compound & symmetry & method & remark & result \\
\hline
YCuNiB2C & I-4m2 & r²SCAN & - & cell volume V 133.2 Å³; number of formula units Z 2 \\
ordered GaP$_{0.75}$As$_{0.125}$Sb$_{0.125}$ & Cm, monoclinic & AM05 & - & cell volume (32 atoms) 699.6 Å³ \\
BaRhGe & P21/c & r²SCAN & - & cell volume V (Z = 4) 323.9 Å³; volume per atom 26.99 Å³ \\
C6H2B2Cl2Se4 & P-1 & PET-OMAD-S+D3(BJ) (machine-learned potential) & doubtful: it relaxed to a cell whose proportions differ from the given one's by over 8% & unit-cell volume 279.0 Å³; number of atoms in the cell 16 \\
ordered CaHf$_{0.5}$Zr$_{0.5}$O$_3$ & Fm$\bar{3}$m, cubic & PBEsol & - & volume of the conventional unit cell (40 atoms) 543.9 Å³; volume per atom 13.60 Å³ \\
WO$_3$ & Cmcm, orthorhombic & MACE-MPA-0 (machine-learned potential) & - & unit cell volume 231.6 Å³; number of formula units Z 4 \\
YRuGeSi$_2$ & Fmm2, orthorhombic & PBEsol & - & cell volume V 345.6 Å³; number of formula units Z 4 \\
fcc La & Fm-3m & PBE & - & unit cell volume (4 atoms) 147.2 Å³ \\